Simulation summary

AlBeFeV [F$\bar{4}$3m] by r2SCAN meta-GGA => volume 11.1 A^3/atom
Al$_5$As$_3$S$_3$ [Pmm2], F substitutional on S, 1b site (0, 0.5, 0.81) by HSE06 hybrid DFT => transition level ε(+/−) measured from the VBM 2.05 eV, transition level ε(+/−) measured down from the CBM 0.26 eV
V$_{10}$SrO$_{15}$ [Cmce], double counting: fixed, bands: r2scan, kelvin: 600 by r2SCAN+DMFT at 600 K with a fixed double counting => magnetic-ion contribution to the states at the poorer edge of the DMFT gap (0 if there is no gap or a wide band sets it) 0.00 %
Ca4SeS5 [Cm] by AM05 => theoretical direct gap E$_g$,dir 1.579 eV
CoTi$_4$Sb$_2$ [I4/mcm] by r2SCAN meta-GGA (remark: metallic, and in good metals electrons carry most of the heat) => B/G 1.48, longitudinal sound velocity 5.33 km s⁻¹, S-wave velocity V$_S$ 3.18 km s⁻¹, v$_m$ 3.52 km s⁻¹, Debye temperature 396 K, κ$_L$,min 0.93 W/(m K)
RuNi$_3$Si$_4$ [Pm] by r2SCAN meta-GGA => unscreened intraband plasma energy 3.57 eV, minimum Drude plasma frequency over polarization directions 2.16 eV, lowest volume plasmon energy E$_p$ 21.00 eV, solar energy absorption of an opaque layer 51 %, luminous transmittance T$_{lum}$ for a 10 nm thin film 24 %, spectral width of the indefinite-permittivity range 0.22 eV
Rh4Fe [I4/m] by DFT (PBEsol) (remark: not the ground state) => density of states N(E) averaged over approximately E$_F$ ± 0.2 eV 1.250 states/eV per atom, spin polarization near the Fermi level 3.61 %, shear modulus (VRH average) 139.4 GPa, E$_{Hill}$ 354.1 GPa, c$_{11}$ 419.6 GPa, c$_{12}$ 160.9 GPa
AlB$_2$N$_3$ [P3m1], at a pressure of 2.5 GPa by r2SCAN meta-GGA => ΔV/V -0.832 %